Computed values

formula & method & minimum distance across the interface d$_{min}$ [Å] & interfacial dipole [eV] \\
\hline
ZrSe$_3$(001) covered by TaNi$_2$(110) & r²SCAN+rVV10 & 2.42 & 0.06 \\